We ran r2SCAN+rVV10 on SrPdPtBi2 [P21/m] and found that its work of adhesion to sapphire(0001) by r2SCAN+rVV10 is 1.22 J/m², its energy of the interface with sapphire(0001) by r2SCAN+rVV10 is 1.73 J/m² and its wetting ratio with sapphire(0001) by r2SCAN+rVV10 is 0.74.